DFT results

PBEsol predicts that HfBF (space group P-3m1) has a net spin moment of 0.0 μ_B/atom.
r2SCAN+rVV10 gives LiZrBi (space group P4/nmm) a density ρ of 6.99 g/cm³ and a cohesive energy E$_c$ of 3.77 eV/atom.
r2SCAN+rVV10 gives Tl$_2$Pd$_3$Se$_4$ (space group Fmmm) a calculated E$_g$ of 0.2 eV.
PBE+D3(BJ) predicts that an atomically thin sheet of 2H-SnS$_2$ (space group P$\bar{3}$m1) (2 monolayers) has a cleaving energy of 0.3 J/m2.
r2SCAN, with a core hole predicts that K$_2$Na$_4$Te$_5$ (space group Immm) (element: Te) has an average Te 3d5/2 binding energy (core-hole method) of 572.15 eV.
PBEsol gives rock-salt MgSe (space group Fm-3m) (at 4.5 GPa) a shear modulus (VRH average) of 52.22 GPa, an E$_{VRH}$ of 129.5 GPa, a C$_{11}$ of 167.3 GPa, a C$_{12}$ of 40.78 GPa and a C$_{44}$ of 45.92 GPa.
r2SCAN predicts that Fe$_3$Co$_4$Si (space group Im$\bar{3}$m) has a site magnetic moment (max.) of 3.10 μB, a J$_s$ of 2.02 T, a magnitude of the spin polarisation P at the Fermi energy of 8 % and an energy of the lowest non-ferromagnetic order relative to the ferromagnetic state of 197 meV per magnetic atom.
r2SCAN predicts that NaLiBi2O4 (space group C2) has a density ρ of 6.80 g/cm³, a decomposition energy (negative if stable) of 55 meV per atom and a cohesive energy E$_c$ of 3.81 eV/atom.
r2SCAN predicts that SrY$_5$As$_4$ (space group R$\bar{3}$m) has a density ρ of 4.72 g/cm³, a decomposition energy (negative if stable) of 54 meV per atom, a cohesive energy E$_c$ of 4.79 eV/atom and a density of states at the Fermi level of 0.26 per eV per atom.
r2SCAN predicts that CaPd$_2$P$_2$ (space group I4/mmm) has a product of resistivity and electron mean free path along the c direction of 9.624 10⁻¹⁶ Ω m².
MACE-MPA-0 (machine-learned potential) predicts that LiBiV$_2$O$_7$ (space group C2) (ε = +1.6% along [001], all other strain components zero) has an energy relative to the unstrained structure of 0.972 meV per atom and a tension-positive uniaxial stress of 1.291 GPa.
r2SCAN predicts that cubic BAs (space group F-43m) has an ε$_∞$ (r2SCAN) of 9.32.